Computed values

Formula & Space group & Theory & Result \\
\hline
Cs$_{2}$Fe$_{2}$HfO$_{3}$(PO$_{4}$)$_{2}$ & P321, trigonal & HSE06 hybrid DFT & volume of the unit cell (18 atoms) 305.5 Å³ \\
LiLaBi2 & P4/nmm & r2SCANh & unit cell volume 229.1 Å³; number of atoms in the cell 8 \\
InGaAl3Sb5 & Imm2 & DFT (PBEsol) & unit cell volume (20 atoms) 601.3 Å³ \\
Mg3Pt2In2 & R-3m & r2SCAN meta-GGA & volume of the unit cell (hexagonal axes, 21 atoms) 402.5 Å³ \\
Li$_{3}$As (lithium arsenide) & Fm-3m, cubic & PET-MAD-S 1.6 (machine-learned potential) & volume of the unit cell 229.1 Å³; number of atoms in the cell 16 \\
WGeSi & I4mm, tetragonal & PET-MAD-S 1.6 (machine-learned potential) & unit cell volume 85.05 Å³; number of atoms in the cell 6 \\
V$_{5}$Ge$_{3}$ & I4/mcm, tetragonal & r2SCAN meta-GGA & volume of the unit cell (32 atoms) 443.2 Å³ \\
Y5Cu2Te2 & Cmce & r2SCAN+rVV10 & unit-cell volume 926.3 Å³; number of formula units Z 4 \\
SrNiCuGa & R3m, rhombohedral & r2SCAN meta-GGA & unit cell volume (hexagonal axes) 239.9 Å³; number of formula units Z 3 \\
AlGa$_{3}$N$_{4}$ & P-43m, cubic & DFT (PBE) & unit cell volume 91.82 Å³; number of formula units Z 1; volume per atom 11.48 Å³ \\
BeCdSnPbAs$_{4}$ & I-4, tetragonal & TPSS & cell volume V (Z = 2) 420.7 Å³; volume per atom 26.29 Å³ \\
HgSnGePAs & Pm, monoclinic & DFT (PBEsol) & unit-cell volume 119.5 Å³; number of atoms in the cell 5 \\
Zr$_{2}$Be$_{2}$Tl & Cmmm, orthorhombic & r2SCAN meta-GGA & cell volume (10 atoms) 170.3 Å³; volume per atom 17.03 Å³ \\
CsTiBr3 & C2/m & r2SCAN+U+rVV10 & unit cell volume (Z = 4) 645.2 Å³; volume per atom 32.26 Å³ \\
Fe$_{4}$CoPt$_{5}$ & P4/mmm, tetragonal & PET-OMat-S (machine-learned potential) & unit cell volume 130.2 Å³; number of formula units Z 1; volume per atom 13.02 Å³ \\
RbMgCl3·6H2O & C2/c & r2SCAN meta-GGA & conventional cell volume (Z = 4) 1183 Å³ \\
YCu3Ga2 & Cmmm & PET-MAD-S 1.6 (machine-learned potential) & volume of the unit cell (Z = 2) 185.2 Å³ \\
MgZnLa2Sn2 & Immm & HSE06 hybrid DFT & unit cell volume 331.4 Å³; number of atoms in the cell 12 \\
HfZrTiTe$_{3}$S$_{3}$ & P1, triclinic & HSE06+D3(BJ) & unit cell volume (Z = 1) 218.0 Å³ \\
Ta$_{4}$C$_{2}$SiGe & P-6m2, hexagonal & TM & cell volume (8 atoms) 110.4 Å³ \\
GaAl2P2As & Imm2 & mBEEF & cell volume 254.9 Å³; number of atoms in the cell 12 \\
Al$_{4}$Si$_{2}$SeS & P1, triclinic & r2SCAN meta-GGA & volume of the unit cell 361.3 Å³; number of formula units Z 2 \\
PtTiCuAl$_{3}$ & Pmm2, orthorhombic & HSE06 hybrid DFT & volume of the unit cell (6 atoms) 101.7 Å³; volume per atom 16.94 Å³ \\
Cd$_{3}$ZnS$_{3}$Se & P3m1, trigonal & r2SCAN meta-GGA & unit cell volume 197.7 Å³; number of formula units Z 1 \\